First-principles data

compound; space group; functional; result
Ag₂HgGeTeSe₃; P1; r2SCAN meta-GGA; cell volume V (8 atoms) 220.3 Å³
In₃BSb₄; P4/mmm; DFT (PBEsol); "unit cell volume 204.0 Å³; number of formula units Z 1; volume per atom 25.50 Å³"
Ti4Al2CN; P-3m1; r2SCAN meta-GGA; "cell volume 107.6 Å³; number of atoms in the cell 8; volume per atom 13.45 Å³"
Al₂Ge₅O₁₃; P-1; r2SCAN+rVV10; volume of the unit cell (Z = 2) 364.8 Å³
Sr₂ZrNbO₆; P4/mmm; DFT (PBEsol); "unit cell volume 134.7 Å³; number of atoms in the cell 10"
NiP₂; P2₁/c; r2SCAN meta-GGA; "unit cell volume 243.4 Å³; number of atoms in the cell 18; volume per atom 13.52 Å³"
OsSe2; Pnnm; PET-OMat-S+D3(BJ) (machine-learned potential); "conventional cell volume (Z = 2) 110.8 Å³; volume per atom 18.47 Å³"
Co₂PdSiO₄; Fmm2; r2SCAN meta-GGA; "volume of the conventional unit cell (32 atoms) 374.6 Å³; volume per atom 11.70 Å³"